According to r2SCAN+U, Ti3O5 [C2/m] has a unit-cell volume (32 atoms) of 359.7 Å³.

At the r2SCAN+U level, Fe9O10 [P-1, no. 2] shows a unit-cell volume (19 atoms) of 198.4 Å³.